Simulation summary

With r2SCAN, we obtain for antifluorite Li2Se (Fm-3m) an occupation n_4p per Se atom of 5.4 and a mean energy of the filled selenium 4p states measured from the valence band edge of -1.34 eV.